{"compound": "okayamalite (Ca2SiB2O7)", "system": "antisite Si on the B sublattice", "method": "DD-RSH-CAM", "(-/+) transition level above the valence band [eV]": 7.10, "(-/+) transition level below the conduction band [eV]": 2.68, "(3-/-) transition level above the valence band [eV]": 8.07, "(3-/-) transition level below the conduction band [eV]": 1.71}
{"compound": "Ca8AsP3I4", "space_group": "R-3m", "system": "As on P's site", "method": "HSE06", "(0/+) donor level above the valence band [eV]": 0.00, "(0/+) donor level below the conduction band [eV]": 2.26}
{"compound": "Bi2TeO6", "space_group": "P21/c, No. 14", "system": "antisite Te on the Bi sublattice", "method": "r²SCAN with HSE06 band edges", "remark": "further charges may be stable", "(-/+) transition level above the valence band [eV]": 3.51, "(-/+) transition level below the conduction band [eV]": 1.40}
{"compound": "PtS2", "space_group": "R-3m, No. 166", "system": "S-site P", "method": "r²SCAN+rVV10 with HSE06 band edges", "(-/0) acceptor level above the valence band [eV]": 0.96, "(-/0) acceptor level below the conduction band [eV]": 0.80}
{"compound": "SrGaAlS4", "space_group": "P4/nbm", "system": "S vacancy", "method": "HSE06", "remark": "further charges may be stable", "(0/2+) transition level above the valence band [eV]": 1.62, "(0/2+) transition level below the conduction band [eV]": 2.12}
{"compound": "CsCuS4", "space_group": "P212121, No. 19", "system": "Cu vacancy", "method": "HSE06", "remark": "From another starting structure this defect rearranged the whole cell, so a lower form exists, its energies are upper limits, and its levels may be wrong", "(0/+) donor level above the valence band [eV]": 0.09, "(0/+) donor level below the conduction band [eV]": 2.76, "(-/0) acceptor level above the valence band [eV]": 0.64, "(-/0) acceptor level below the conduction band [eV]": 2.20}
{"compound": "alpha-quartz SiO2", "space_group": "P3221, No. 154", "system": "complex of Si-site Zr and Si-site C", "method": "r2SCAN", "(0/+) donor level above the valence band [eV]": 0.38, "(-/0) acceptor level above the valence band [eV]": 5.44}
{"compound": "AgZnInTe3", "space_group": "Cm, No. 8", "system": "Te vacancy, Wyckoff site 2a, x = 0.49, y = 0, z = 0.25", "method": "HSE06", "remark": "further charges may be stable", "(0/2+) transition level above the valence band [eV]": 0.16, "(0/2+) transition level below the conduction band [eV]": 0.86}
{"compound": "Mg2Al4Si5O18", "space_group": "Cccm, No. 66", "system": "Si-site P, Wyckoff site 4a, x = 0, y = 0, z = 0.25", "method": "HSE06", "(-/+) transition level above the valence band [eV]": 5.57, "(-/+) transition level below the conduction band [eV]": 1.16}
{"compound": "HfTiO4", "space_group": "P2/c, No. 13", "system": "Hf-site Cr", "method": "r²SCAN with HSE06 band edges", "remark": "further charges may be stable", "(0/+) donor level above the valence band [eV]": 1.48, "(0/+) donor level below the conduction band [eV]": 3.35, "(-/0) acceptor level above the valence band [eV]": 1.81, "(-/0) acceptor level below the conduction band [eV]": 3.02, "(2-/-) double acceptor level above the valence band [eV]": 4.11, "(2-/-) double acceptor level below the conduction band [eV]": 0.72}
{"compound": "LuBi(BO3)2", "space_group": "R-3, No. 148", "system": "Lu-site Ni", "method": "HSE06", "(0/+) donor level above the valence band [eV]": 0.09, "(0/+) donor level below the conduction band [eV]": 5.16, "(-/0) acceptor level above the valence band [eV]": 0.58, "(-/0) acceptor level below the conduction band [eV]": 4.67, "(3-/-) transition level above the valence band [eV]": 4.41, "(3-/-) transition level below the conduction band [eV]": 0.84}
{"compound": "MgZn3S4", "space_group": "I-42m, No. 121", "system": "Zn-site Gd, 4d position, fractional coordinates 0, 0.5, 0.25", "method": "r²SCAN with HSE06 band edges", "remark": "4f levels left out", "(0/+) donor level above the valence band [eV]": 3.44, "(0/+) donor level below the conduction band [eV]": 0.17, "(-/0) acceptor level above the valence band [eV]": 3.50, "(-/0) acceptor level below the conduction band [eV]": 0.11}
{"compound": "InGaN2", "space_group": "Pmc21, No. 26", "system": "Ga-site Mg", "method": "r²SCAN with HSE06 band edges", "(-/0) acceptor level above the valence band [eV]": 0.05, "(-/0) acceptor level below the conduction band [eV]": 1.54}
{"compound": "Ca4LaO(BO3)3", "space_group": "Cm, No. 8", "system": "La-site Zr", "method": "DD-RSH-CAM", "(3-/2-) triple acceptor level above the valence band [eV]": 7.55, "(3-/2-) triple acceptor level below the conduction band [eV]": 0.51}
{"compound": "SrAlF5", "space_group": "P21/c, No. 14", "system": "F-site O, Wyckoff 4e, x = 0.37, y = 0.01, z = 0.78", "method": "HSE06", "(0/+) donor level above the valence band [eV]": 1.63, "(0/+) donor level below the conduction band [eV]": 8.19, "(-/0) acceptor level above the valence band [eV]": 4.23, "(-/0) acceptor level below the conduction band [eV]": 5.58}
{"compound": "BiSnSbO6", "space_group": "P312, No. 149", "system": "Sb vacancy", "method": "r²SCAN with HSE06 band edges", "remark": "further charges may be stable", "(5-/3-) transition level above the valence band [eV]": 1.40, "(5-/3-) transition level below the conduction band [eV]": 2.05}